{"compound": "Cu2ZnTiS4", "space_group": "P-42m", "method": "r2SCAN", "unit cell volume [Å³]": 166.0, "number of formula units Z": 1, "volume per atom [Å³]": 20.75}
{"compound": "BaPtCl4", "space_group": "I-4m2", "method": "r2SCAN+rVV10", "unit cell volume (12 atoms) [Å³]": 373.9, "volume per atom [Å³]": 31.16}
{"compound": "B2NAs", "space_group": "Pmm2", "method": "GFN1-xTB (tight binding)", "remark": "doubtful: it relaxed to a cell whose proportions differ from the given one's by over 8%", "unit cell volume (8 atoms) [Å³]": 101.9}
{"compound": "monoclinic SiSeS", "space_group": "P21/c, No. 14", "method": "r2SCAN+rVV10", "unit cell volume [Å³]": 300.1, "number of formula units Z": 4}
{"compound": "monoclinic C8H5LiO4", "space_group": "P21/c, No. 14", "method": "r2SCAN+rVV10", "unit cell volume (Z = 4) [Å³]": 663.8}
{"compound": "rhombohedral La4Si3O12", "space_group": "R-3m, No. 166", "method": "MACE-MPA-0 (machine-learned potential)", "unit cell volume (hexagonal axes, Z = 3) [Å³]": 632.0}
{"compound": "orthorhombic rhenium(IV) fluoride", "space_group": "Fdd2, No. 43", "method": "r2SCAN+rVV10", "unit cell volume [Å³]": 519.6, "number of formula units Z": 8, "volume per atom [Å³]": 12.99}
{"compound": "RuCoIrSi6", "space_group": "Imm2", "method": "PBE", "unit cell volume (18 atoms) [Å³]": 257.3}
{"compound": "triclinic C3H4N3ORbS3", "space_group": "P-1, No. 2", "method": "r2SCAN+rVV10", "unit cell volume [Å³]": 837.0, "number of formula units Z": 4, "volume per atom [Å³]": 13.95}
{"compound": "pyrite-type ruthenium disulphide", "space_group": "Pa-3, No. 205", "method": "PET-MAD-S 1.6 (machine-learned potential)", "unit cell volume [Å³]": 179.9, "number of formula units Z": 4}
{"compound": "tetragonal U2SbN2", "space_group": "I4/mmm, No. 139", "method": "r2SCAN", "unit cell volume (Z = 2) [Å³]": 188.2}
{"compound": "SnSb", "space_group": "P4/mmm", "method": "r2SCAN", "unit cell volume (Z = 1) [Å³]": 57.83, "volume per atom [Å³]": 28.92}
{"compound": "trigonal PtCuBi2", "space_group": "P-3m1, No. 164", "method": "SOGGA", "unit cell volume [Å³]": 85.95, "number of formula units Z": 1}
{"compound": "Li2MgCl4", "space_group": "Cmmm", "method": "PET-OMat-S (machine-learned potential)", "unit cell volume (Z = 2) [Å³]": 280.4}
{"compound": "tetragonal MgAg6Sn", "space_group": "P4/mmm, No. 123", "method": "r2SCAN", "unit cell volume [Å³]": 144.8, "number of atoms in the cell": 8}
{"compound": "rhombohedral germanium carbide", "space_group": "R-3m, No. 166", "method": "PBE", "unit cell volume (hexagonal axes, Z = 6) [Å³]": 151.3, "volume per atom [Å³]": 12.61}
{"compound": "tetragonal CoNi4", "space_group": "I4/m, No. 87", "method": "LDA", "unit cell volume [Å³]": 100.3, "number of atoms in the cell": 10}
{"compound": "tetragonal NaCaN4", "space_group": "I41/amd, No. 141", "method": "PBEsol", "unit cell volume [Å³]": 300.0, "number of formula units Z": 4}
{"compound": "orthorhombic BiZnO2I", "space_group": "Amm2, No. 38", "method": "r2SCAN+rVV10", "unit cell volume (10 atoms) [Å³]": 194.4, "volume per atom [Å³]": 19.44}
{"compound": "GaAlN2", "space_group": "C2/m", "method": "r2SCAN", "unit cell volume [Å³]": 141.3, "number of formula units Z": 4}
{"compound": "trigonal GST147", "method": "r2SCAN+rVV10", "unit cell volume (Z = 1) [Å³]": 380.0}
{"compound": "La2MnCoPb2", "space_group": "P-4m2", "method": "r2SCAN", "remark": "doubtful", "unit cell volume [Å³]": 160.4, "number of formula units Z": 1}
{"compound": "tetragonal Pt6InGe", "space_group": "I-42m, No. 121", "method": "HSE06", "unit cell volume (Z = 2) [Å³]": 250.5}
{"compound": "hexagonal NiCo6Ge", "space_group": "P-6m2, No. 187", "method": "PET-OMat-S (machine-learned potential)", "unit cell volume (Z = 1) [Å³]": 88.88}
{"compound": "tetragonal In2GeS", "space_group": "I-42d, No. 122", "method": "HSE06", "unit cell volume (Z = 4) [Å³]": 446.1}
{"compound": "hydrogen bromide phase III", "method": "MACE-MPA-0+D3(BJ) (machine-learned potential)", "remark": "doubtful: it relaxed to a cell whose proportions differ from the given one's by over 8%", "unit cell volume (Z = 4) [Å³]": 190.0}
{"compound": "orthorhombic Ba3Nd2Ag2O5Te2", "space_group": "Cmc21, No. 36", "method": "r2SCAN", "unit cell volume [Å³]": 1268, "number of formula units Z": 4}
{"compound": "hexagonal Rh6Sn4B", "space_group": "P63/mmc, No. 194", "method": "r2SCAN", "unit cell volume (22 atoms) [Å³]": 375.3}
{"compound": "tetragonal Mg2CdZn2Se5", "space_group": "I-4m2, No. 119", "method": "PBEsol", "unit cell volume (20 atoms) [Å³]": 499.7}
{"compound": "orthorhombic K2As3", "space_group": "Fmmm, No. 69", "method": "r2SCAN+rVV10", "unit cell volume [Å³]": 1232, "number of atoms in the cell": 40}
{"compound": "Rb2SCl4IBr", "space_group": "I4mm", "method": "LDA", "remark": "doubtful: it relaxed to a cell whose proportions differ from the given one's by over 8%", "unit cell volume (Z = 2) [Å³]": 480.9}
{"compound": "monoclinic CdZn3Se3Te", "space_group": "Cm, No. 8", "method": "WC", "unit cell volume [Å³]": 413.9, "number of formula units Z": 2}